Computed values

SrCaRh2Sn2 (space group Imma, no. 74)
functional: SevenNet-l3i5 (machine-learned potential)
isotropic aggregate VS: 1.357 km s⁻¹
Debye characteristic temperature from elastic data: 152.2 K

AlGaN2(0001)–CoSi2 interface
functional: r²SCAN with HSE06 band edges
remark: this method failed its lab check
barrier height ΦBn: 1.87 eV
barrier height ΦBp: 2.31 eV

Tl2CaO2 (space group R-3m, no. 166), at a temperature of 300 K
functional: r²SCAN+rVV10
phonon frequency below which 50% of the heat is carried: 59 cm⁻¹
phonon frequency below which 90% of the heat is carried: 235 cm⁻¹

Na3Bi2ScS6 (space group C2/m, no. 12)
functional: DFT-HSE06
calculated smallest direct gap: 2.77 eV
calculated SOC-corrected band gap: 1.98 eV
calculated min. direct gap (incl. SOC): 2.20 eV